Calculations on LaPdMnGe2 (lanthanum palladium manganese germanide) in I-4m2, #119 with r2SCAN yield a net moment of 4.1 μB/formula unit. With PBEsol, we obtain for KPdTe in Pnma a net moment of 0.00 μB/formula unit. Calculations on Na2BaSnS4 (sodium barium tin sulfide) in I-42m, #121 with HSE06 yield a net moment of 0.00 μB/formula unit. Calculations on RaPd2P2 (radium palladium phosphide) in I4/mmm, #139 with r2SCAN yield a net moment of 0.00 μB/formula unit. With PBEsol, we obtain for hexagonal CrH in P63/mmc, #194 a net moment of 0.00 μB/formula unit. Calculations on Sr3Sc4O9 (strontium scandium oxide) in R3, #146 with r2SCANh yield a net moment of 0.00 μB/formula unit. Calculations on Rb2MgHg3F12 (rubidium magnesium mercury fluoride) in R-3m, #166 with r2SCAN yield a net moment of 2.00 μB/formula unit. With r2SCAN, we obtain for intermetallic MgCoZn in Imma, #74 (remark: the magnetic order is undecided) a net moment of 1.11 μB/formula unit.